Calculated properties

tetragonal NbCuSi₂ (P4/nmm) by r²SCAN -> superconducting critical temperature T_c at μ* = 0.10 0.00 K, superconducting critical temperature T_c at μ* = 0.16 0.00 K
orthorhombic YScPd (Pnma) by r²SCAN -> superconducting critical temperature T_c at μ* = 0.10 0.95 K, superconducting critical temperature T_c at μ* = 0.16 0.22 K